formula	case	method	remark	result
orthorhombic disilicon dinitride oxide	Al_i migration, q=+3	HSE06	this method missed its lab check	migration barrier along [0 0 1] 0.83 eV
monoclinic hafnium(IV) oxide	F_i migration, q=-1	r²SCAN	-	migration energy for two-dimensional diffusion in the (1 0 0) plane 1.52 eV; upper bound for the barrier height of long-range 3-D migration 2.41 eV